Calculated properties

DFT-r2SCAN run on NbPd4Ge (C2/c) finished: occupation n_4d per Nb atom = 4.1, occupied Nb 4d band centre relative to EF = -2.81 eV, occupation n_4d per Pd atom = 9.2, occupied Pd 4d band centre relative to EF = -3.42 eV, occupation n_4s per Ge atom = 1.4, occupied Ge 4s band centre relative to EF = -9.46 eV
DFT-PBEsol run on hexagonal tungstia (P6/mmm, no. 191), Si_{O} defect (site 1 of 2), 11.1% Si substitution (remark: doubtful: the moment doesn't fit the electron count, so bands are partly filled on this k-mesh) finished: net spin magnetization integrated over the cell = 0.636 Bohr magnetons, maximum site-projected spin moment = 0.187 Bohr magnetons
DFT-r2SCAN run on tetragonal La₂Ru₄Ge₃P (P4mm, no. 99) (remark: metallic, and in good metals electrons carry most of the heat) finished: B/G = 1.68, speed of longitudinal sound waves = 5.15 km s⁻¹, shear-wave speed cs = 2.97 km s⁻¹, average sound speed v_avg = 3.29 km s⁻¹, characteristic Debye temperature Θ = 372 K, κ_min = 0.89 W m⁻¹ K⁻¹
MACE-MPA-0 (machine-learned potential) run on tetragonal La₂RuGaSb (P4/mmm, no. 123) (remark: without LO-TO splitting) finished: highest phonon wavenumber at q = 0 (without LO–TO splitting) = 308 cm^-1
SevenNet-0 (machine-learned potential) run on hexagonal YNi₂Ga (P6₃/mmc, no. 194) finished: bulk modulus K = 89 GPa
r2SCAN+rVV10 run on hexagonal Y₅Ge₃ (P6₃/mcm, no. 193), (11-22) slab finished: electron work function = 3.3 eV
DFT-r2SCAN run on Cs4TlPu3O12 (C2/m) finished: m*h (8° off [101]) = 3.6 m_e, m*h (2° off [10−1]) = 7.1 m_e, hole mass along the b-axis = 11 m_e
r2SCAN+rVV10 run on monoclinic Cs₂SnAsH (P2₁/m, no. 11) finished: electric field gradient Vzz at Sn = -17.7 ×10²¹ V/m², EFG asymmetry parameter η at the Sn site = 0.12, electric field gradient Vzz at As = -20.5 ×10²¹ V/m², EFG asymmetry parameter η at the As site = 0.47, absolute value of eQV_zz/h at the arsenic nucleus = 155 MHz, As NQR frequency ν_NQR (highest line) = 80.1 MHz
DFT-r2SCAN run on Ti2GeSi3 (Pmmn), dilute P solute (remark: it replaces Ge; with a chemical potential of 0.0 eV for the replaced atom) finished: solution energy E_sol (elemental solute reference) = -0.38 eV
B3LYP run on NaInTe2 (I4/mcm), on the r2SCAN+rVV10 structure finished: calculated smallest direct gap = 1.84 eV
r2SCAN+rVV10 with HSE06 band edges run on tetragonal CuInS₂ (101) covered by monoclinic MgMoO₄ (010) finished: valence band offset Ev(film) − Ev(substrate) = -2.70 eV, conduction band offset Ec(film) − Ec(substrate) = 1.23 eV
EAM (force field) run on trigonal CoNi₃Cu₈ (P-3m1, no. 164) finished: shear modulus (VRH average) = 62.46 GPa, Young's modulus (Voigt–Reuss–Hill average) = 161.9 GPa, C11 = 241.5 GPa, C12 = 91.45 GPa, C13 = 68.85 GPa, C33 = 252.3 GPa